Simulation summary

r2SCAN+rVV10 gives AuTeBr8 (space group P-1) a B/G of 2.21, a vl of 2.02 km s⁻¹, a transverse sound velocity of 1.07 km s⁻¹, a mean acoustic wave velocity of 1.20 km s⁻¹, a θ_Debye of 112 K and a minimum lattice thermal conductivity of 0.23 W/mK.
DFT-r2SCAN gives Ti6WCo5 (space group #71) (remark: metallic, and in good metals electrons carry most of the heat) a B/G of 1.85, a vl of 6.01 km s⁻¹, a transverse sound velocity of 3.37 km s⁻¹, a mean acoustic wave velocity of 3.75 km s⁻¹, a θ_Debye of 466 K and a minimum lattice thermal conductivity of 1.2 W/mK.
DFT-r2SCAN predicts that Sr2MnCu3Ge4 (space group #115) (remark: metallic, and in good metals electrons carry most of the heat) has a B/G of 1.78, a vl of 4.58 km s⁻¹, a transverse sound velocity of 2.59 km s⁻¹, a mean acoustic wave velocity of 2.89 km s⁻¹, a θ_Debye of 323 K and a minimum lattice thermal conductivity of 0.77 W/mK.
DFT-r2SCAN gives MnAu6 (space group #123) (remark: metallic, and in good metals electrons carry most of the heat) a B/G of 4.38, a vl of 3.23 km s⁻¹, a transverse sound velocity of 1.35 km s⁻¹, a mean acoustic wave velocity of 1.53 km s⁻¹, a θ_Debye of 172 K and a minimum lattice thermal conductivity of 0.47 W/mK.
DFT-r2SCAN predicts that Rb2Rh3S4 (space group Fmmm) has a B/G of 1.94, a vl of 3.20 km s⁻¹, a transverse sound velocity of 1.77 km s⁻¹, a mean acoustic wave velocity of 1.97 km s⁻¹, a θ_Debye of 203 K and a minimum lattice thermal conductivity of 0.45 W/mK.
r2SCAN+U gives MnVSbO6 (space group Pbcn) a B/G of 2.10, a vl of 6.76 km s⁻¹, a transverse sound velocity of 3.65 km s⁻¹, a mean acoustic wave velocity of 4.07 km s⁻¹, a θ_Debye of 545 K and a minimum lattice thermal conductivity of 1.6 W/mK.
DFT-r2SCAN gives Ba2Pd4GaSn (space group #164) (remark: metallic, and in good metals electrons carry most of the heat) a B/G of 2.83, a vl of 3.43 km s⁻¹, a transverse sound velocity of 1.68 km s⁻¹, a mean acoustic wave velocity of 1.89 km s⁻¹, a θ_Debye of 192 K and a minimum lattice thermal conductivity of 0.44 W/mK.
DFT-r2SCAN gives Nb3SnC2 (space group #194) (remark: metallic, and in good metals electrons carry most of the heat) a B/G of 1.99, a vl of 6.36 km s⁻¹, a transverse sound velocity of 3.49 km s⁻¹, a mean acoustic wave velocity of 3.89 km s⁻¹, a θ_Debye of 477 K and a minimum lattice thermal conductivity of 1.3 W/mK.